Computed values

Formula & Space group & Theory & Result \\
\hline
BeCd$_3$SeTe$_3$ & #8 & DFT-HSE06 & unit cell volume 482.3 Å³; number of formula units Z 2 \\
wurtzite InAs & #186 & r2SCAN+rVV10 & unit cell volume 112.4 Å³; number of formula units Z 2; volume per atom 28.11 Å³ \\
Fe2Ge3 & P-4c2 & AM05 & unit cell volume 262.8 Å³; number of atoms in the cell 20 \\
La$_3$In$_2$Ge & #164 & r2SCAN+SOC & unit cell volume (6 atoms) 175.1 Å³; volume per atom 29.18 Å³ \\